- CuMn2InTe4 in I-42m: PBEsol+U M_tot per f.u. 0.00 Bohr magnetons
- Ga4GeSe4 in I-4: r²SCAN+rVV10 M_tot per f.u. 0.00 Bohr magnetons
- CoCrCl6 in R-3: HSE03 (remark: another spin order may be lower) M_tot per f.u. 1.00 Bohr magnetons
- La3Zn3Ga2 in Cmcm: r²SCAN+rVV10 M_tot per f.u. 0.00 Bohr magnetons
- thortveitite-type manganese pyroarsenate: r2SCAN meta-GGA (remark: not the ground state) M_tot per f.u. 10.00 Bohr magnetons
- Co2Ag2AlAs in P3m1: DFT-LDA (remark: doubtful) M_tot per f.u. 0.00 Bohr magnetons
- RbCuO in I4/mmm: r2SCAN meta-GGA M_tot per f.u. 0.00 Bohr magnetons
- AuW2S4Br in Pmc21: r²SCAN+rVV10 M_tot per f.u. 0.00 Bohr magnetons
- ScIn3S6 in R3: r²SCAN+rVV10 M_tot per f.u. 0.00 Bohr magnetons
- MgPtF6 in R-3: r2SCAN meta-GGA M_tot per f.u. 0.00 Bohr magnetons
- ScMnSi in P4/nmm: r2SCAN meta-GGA M_tot per f.u. 0.00 Bohr magnetons
- PtNi5 in P2/m: r2SCAN meta-GGA (remark: another spin order may be lower) M_tot per f.u. 4.33 Bohr magnetons